First-principles data

compound; space group; functional; remark; result
α-NaFeO2-type SrHfN₂; #166; LDA; -; "unit cell volume (hexagonal axes) 163.9 Å³; number of atoms in the cell 12"
GeS₂ (germanium(IV) sulfide); #43; GGA-PBE; -; "unit cell volume 2116 Å³; number of formula units Z 24"
Ti₂Mn₂Ru; #166; MACE-MPA-0 (machine-learned potential); doubtful: it relaxed to a cell whose proportions differ from the given one's by over 8%; unit cell volume (hexagonal axes, 15 atoms) 200.0 Å³
Ti2P3I3; Pm; r2SCAN+D3(BJ); -; "unit cell volume 208.3 Å³; number of formula units Z 1"
wurtzite aluminium antimonide; -; MS2; -; unit cell volume (4 atoms) 117.7 Å³
Co₇PtAs₁₆O₄₈; #12; r2SCAN+U; -; "unit cell volume (144 atoms) 1450 Å³; volume per atom 10.07 Å³"
K₂SnHfSe₄; #10; r²SCAN; -; "unit cell volume 225.7 Å³; number of formula units Z 1; volume per atom 28.21 Å³"
HfRh₂Co; #123; HSE; -; "unit cell volume (Z = 1) 59.26 Å³; volume per atom 14.81 Å³"
Ta₂WMoP₄; #187; r²SCAN; -; "unit cell volume 120.7 Å³; number of atoms in the cell 8"
MgZr₆N; #2; r²SCAN; -; "unit cell volume 167.2 Å³; number of formula units Z 1"
MgZnSe2; R-3m; PET-MAD-S 1.6 (machine-learned potential); -; "unit cell volume (hexagonal axes) 236.9 Å³; number of formula units Z 3"
ScWB₃; #63; r²SCAN; -; unit cell volume (Z = 4) 198.6 Å³
IrPd₂NiGe₂; #115; vdW-DF-cx; -; "unit cell volume 87.56 Å³; number of atoms in the cell 6"
Mg₈Si₃Ge; #221; WC; -; "unit cell volume 257.9 Å³; number of atoms in the cell 12; volume per atom 21.49 Å³"
ZrGa₃; #139; GGA-PBE; -; "unit cell volume 140.8 Å³; number of atoms in the cell 8"
In₄Se₃ (tetraindium triselenide); #58; optB86b-vdW; -; "unit cell volume (28 atoms) 782.3 Å³; volume per atom 27.94 Å³"
Cd₂SSe; #31; r²SCAN; -; "unit cell volume 216.4 Å³; number of formula units Z 2"
Ba₂AsI; #166; HSE; -; "unit cell volume (hexagonal axes) 507.5 Å³; number of atoms in the cell 12; volume per atom 42.29 Å³"
In₄Te₂SeS; #156; PBE+D3(BJ); -; "unit cell volume 250.0 Å³; number of atoms in the cell 8"
FeUO₄ (iron monouranate); #29; r2SCAN+U; -; "unit cell volume 306.5 Å³; number of atoms in the cell 24"
CaPd₅; #191; r²SCAN; -; "unit cell volume (Z = 1) 107.4 Å³; volume per atom 17.89 Å³"
Pd₂Pt₅Si₃; #36; r²SCAN; -; unit cell volume (Z = 4) 590.8 Å³
SrPt₃B; #99; TM; -; "unit cell volume 81.23 Å³; number of atoms in the cell 5; volume per atom 16.25 Å³"
GaAl₂PAs₂; #156; PET-OMAD-S (machine-learned potential); -; unit cell volume (Z = 1) 131.8 Å³
Sr₂SSe; #160; PET-MAD-S 1.6 (machine-learned potential); -; unit cell volume (hexagonal axes, 12 atoms) 352.0 Å³
RbTaF₆ (rubidium hexafluorotantalate(V)); #63; r²SCAN; -; unit cell volume (32 atoms) 951.7 Å³
Be₃₂Se₃₁Br; #215; r²SCAN; -; "unit cell volume 1107 Å³; number of atoms in the cell 64"
NpSiTe; #11; r²SCAN; -; unit cell volume (6 atoms) 154.4 Å³
C2Cl4F2; C2/m; r2SCAN+D4; -; "unit cell volume 314.1 Å³; number of formula units Z 2"
HgCd2O3; R-3m; r²SCAN; -; unit cell volume (hexagonal axes, Z = 3) 271.6 Å³
CsRbCdZrO₄; #82; r2SCAN+D3(BJ); -; "unit cell volume 333.4 Å³; number of formula units Z 2"
LaSc₇In₈Se₁₆; #12; HSEsol; -; "unit cell volume 1624 Å³; number of formula units Z 2"